r2SCAN+U predicts that Fe6O7F5 in C2, no. 5 has a heat capacity at constant volume (50 K) of 38 J/(mol K), a heat capacity at constant volume (100 K) of 137 J/(mol K), a heat capacity at constant volume (200 K) of 283 J/(mol K), a heat capacity at constant volume (298 K) of 353 J/(mol K), a heat capacity at constant volume (600 K) of 419 J/(mol K) and a heat capacity at constant volume (1000 K) of 437 J/(mol K).
DFT-r2SCAN predicts that Ti3ZnN in Cmcm, no. 63 has a lattice vibrational entropy at 50 K of 4.5 J/(mol K), a lattice vibrational entropy at 100 K of 24.5 J/(mol K), a lattice vibrational entropy at 200 K of 72.0 J/(mol K), a lattice vibrational entropy at 298 K of 111.0 J/(mol K), a lattice vibrational entropy at 600 K of 189.5 J/(mol K) and a lattice vibrational entropy at 1000 K of 251.5 J/(mol K).